{"formula": "NaBeF3", "sg": "C2/c, monoclinic", "xc": "r2SCAN meta-GGA", "cell volume V (40 atoms) [Å³]": 442.0}
{"formula": "Sr3PbSe4", "sg": "Pmmm, orthorhombic", "xc": "r2SCANh", "unit cell volume (8 atoms) [Å³]": 244.0}
{"formula": "BaPdAgGa", "sg": "R3m", "xc": "SevenNet-0 (machine-learned potential)", "unit cell volume (hexagonal axes, 12 atoms) [Å³]": 308.1, "volume per atom [Å³]": 25.67}
{"formula": "Ca3CdZrTi3O12", "sg": "P2, monoclinic", "xc": "r2SCAN meta-GGA", "volume of the conventional unit cell (Z = 2) [Å³]": 466.0, "volume per atom [Å³]": 11.65}
{"formula": "PtPd3", "sg": "R-3m, rhombohedral", "xc": "DFT (PBEsol)", "cell volume V (hexagonal axes) [Å³]": 175.8, "number of atoms in the cell": 12, "volume per atom [Å³]": 14.65}
{"formula": "La3RuZn2", "sg": "P4/mmm, tetragonal", "xc": "r2SCAN meta-GGA", "unit cell volume [Å³]": 151.2, "number of formula units Z": 1}
{"formula": "cubic SrHfO3", "xc": "DFT (PBE)", "unit cell volume (5 atoms) [Å³]": 71.79}
{"formula": "NaCuInGaTe4", "sg": "I-4", "xc": "HSE06 hybrid DFT", "cell volume [Å³]": 519.2, "number of atoms in the cell": 16, "volume per atom [Å³]": 32.45}
{"formula": "TiRhCuSn", "sg": "F-43m, cubic", "xc": "PET-MAD-S 1.6 (machine-learned potential)", "volume of the unit cell (16 atoms) [Å³]": 245.7, "volume per atom [Å³]": 15.36}
{"formula": "Ag2InTaO5", "sg": "P4mm, tetragonal", "xc": "DFT (PBE)", "unit-cell volume [Å³]": 135.1, "number of atoms in the cell": 9}
{"formula": "Sc2GeS4", "sg": "Pnma, orthorhombic", "xc": "r2SCAN meta-GGA", "cell volume V (28 atoms) [Å³]": 593.6}
{"formula": "TlAlI4", "sg": "P2_1/c, monoclinic", "xc": "r2SCAN+rVV10", "unit cell volume (Z = 4) [Å³]": 990.7}
{"formula": "Sr2Ca2Pd", "sg": "P4/mmm, tetragonal", "xc": "r2SCAN meta-GGA", "conventional cell volume (Z = 1) [Å³]": 201.8, "volume per atom [Å³]": 40.35}
{"formula": "Y2Cu2O5", "sg": "Pnma, orthorhombic", "xc": "r2SCAN+U", "conventional cell volume (Z = 4) [Å³]": 496.1}
{"formula": "Sr3SbAs2", "sg": "P-62m", "xc": "r2SCAN+rVV10", "cell volume V [Å³]": 393.2, "number of atoms in the cell": 12}
{"formula": "Hf3Fe", "sg": "Pnma", "xc": "r2SCAN meta-GGA", "conventional cell volume (16 atoms) [Å³]": 307.0, "volume per atom [Å³]": 19.19}